DFT results

1. berndtite (SnS₂) (space group P-3m1), +0.5% (0001) biaxial strain: DFT-LDA energy relative to the unstrained cell 0.471 meV/atom, mean in-plane stress, positive in tension 0.745 GPa
2. B1 CaO, uniaxial [001] strain of +3%: rigid-ion Morse (force field) energy relative to the unstrained cell 8.431 meV/atom, uniaxial stress, positive in tension 6.190 GPa
3. 2H-SiC, +2% (0001) biaxial strain: DFT (PBE) energy relative to the unstrained cell 13.87 meV/atom, mean in-plane stress, positive in tension 10.75 GPa
4. beta-cristobalite SiO₂ (space group I-42d), (001)-plane biaxial strain: +2.25%, cell clamped out of plane: DFT (PBEsol) energy relative to the unstrained cell 1.817 meV/atom, mean in-plane stress, positive in tension 0.977 GPa